1. Ba$_{2}$SmMoO$_{6}$ [No. 2]: r²SCAN+U Neel temperature without 4f moments 30 K, mean field temperature without 4f moments 55 K, Curie Weiss temperature without 4f moments -52 K